[r2SCAN] MnV2Se4 [C2/m], at 300 K: lattice thermal conductivity (a) = 3.1 W/(m K), lattice thermal conductivity (b) = 5.6 W/(m K), lattice thermal conductivity (c) = 4.4 W/(m K)
[r2SCAN] GdNiGeSi [Cmcm]: field gradient Vzz (Si) = -3.66 ×10²¹ V/m², field gradient's asymmetry (Si) = 0.15
[HSEsol] VTa2O6 [No. 136]: calculated band gap = 1.45 eV
[r²SCAN+U+rVV10] Cu3Se2O6Br2 [No. 12]: energy above hull = 8 meV/atom, density = 4.80 g/cm³
[r2SCAN] BeNaB4 [No. 63]: ratio of the second-greatest to the greatest of the three principal plasma energies = 0.94, share of sunlight that a flat surface absorbs = 45 %, transmittance of daylight through a film 10 nm thick = 55 %, plasmonic quality −ε1/ε2 at 633 nm = 0.72, reflectance at 633 nm = 57 %, contrast of the reflectance between polarisations at 633 nm = 49 points
[HSE06] BaTeS3 [No. 33]: electronic permittivity = 6.13, refractive index = 2.48, birefringence = 0.105, reflectance below the gap = 0.180, electronic polarisability = 21.5 Å³ per formula unit
[r2SCAN] AlMoTiHf [No. 216]: mean Bader charge (Hf) = 0.98 e, mean Bader charge (Ti) = 1.16 e, mean Bader charge (Mo) = -1.51 e, mean Bader charge (Al) = -0.62 e
[HSE06] Ga2Tb4O9 [No. 14] (remark: 4f levels left out): calculated band gap = 5.08 eV
[r²SCAN+rVV10] Pnnm CuSe2(010) on Fm-3m BaF2(111) (remark: this method failed a lab check: work of separation): work of separation = 0.270 J/m²
[r2SCAN] Ba5PuN4F2 [Amm2]: volume = 23.0 Å³ per atom
[r²SCAN+rVV10] MgYRbTe3 [No. 11]: nearest neighbours (Mg–Te) = 2.72 Å, nearest neighbours (Y–Te) = 3.03 Å, nearest neighbours (Rb–Te) = 3.63 Å
[HSE06] Pd3In [Pm-3m], +3.6% biaxial strain in the (110) plane, other dimensions held: calculated band gap = 0.00 eV
[HSE06 + SOC] Ga2GeO5 [No. 63], p-type carriers: highest power factor over relaxation time (300 K) = 16 ×10¹⁰ W/(m K² s), highest power factor over relaxation time (600 K) = 39 ×10¹⁰ W/(m K² s), highest power factor over relaxation time (900 K) = 51 ×10¹⁰ W/(m K² s)
[r²SCAN + SOC] Sr3Te2S [No. 164], p-type carriers: highest power factor over relaxation time (300 K) = 2.8 ×10¹⁰ W/(m K² s), highest power factor over relaxation time (600 K) = 7.4 ×10¹⁰ W/(m K² s), highest power factor over relaxation time (900 K) = 14 ×10¹⁰ W/(m K² s)
[HSE06 + SOC] TlIO3 [R3m], holes: Seebeck coefficient at 300 K (doping 1e+18 per cm³) = 532 μV/K, Seebeck coefficient at 300 K (doping 1e+19 per cm³) = 334 μV/K, Seebeck coefficient at 300 K (doping 1e+20 per cm³) = 148 μV/K, Seebeck coefficient at 300 K (doping 1e+21 per cm³) = 68 μV/K
[r²SCAN+rVV10] C17H16Cl3N3O [No. 2]: calculated band gap = 2.71 eV